Calculated properties

compound  theory  remark  V$_{t}$ shift [V]  Δt (thickness added to the stack) [Å]  relative energy per cation (crystalline oxide = 0) [eV]
stack with a mixed oxide of tungsten (75%) and tellurium (25%) between amorphous SiO$_{2}$ and amorphous HfO$_{2}$  r2SCAN  a learned potential made the glass  -0.595  4.23  0.095
amorphous SiO2/largely crystalline HfO2 with an oxide layer of 75% Ge and 25% Pm  r2SCAN  a learned potential made the glass  -0.128  2.697  0.074
amorphous SiO$_{2}$/largely crystalline HfO$_{2}$ with a mixed oxide layer of 50% Sr and 50% Ta  r2SCAN  a learned potential made the glass  -0.627  2.927  -0.667
stack with a mixed oxide of gallium (75%) and niobium (25%) between amorphous SiO$_{2}$ and amorphous HfO$_{2}$  r2SCAN  a learned potential made the glass  0.107  2.37  0.179